DFT results

Within r2SCAN+rVV10, bismuth chloride in Immm is found to have a unit cell volume (8 atoms) of 237.3 Å³.
TaWSiC3 in P3m1 was studied in HISS, where its unit cell volume (Z = 1) equals 72.99 Å³.
HfNbSi4 in Amm2 was studied in PBEsol, where its volume of the unit cell (12 atoms) equals 183.2 Å³.
Within rMS-RPBEl, TaZr₂Si₃C₆ in P3m1 is found to have a unit-cell volume of 156.6 Å³ and a number of atoms in the cell of 12.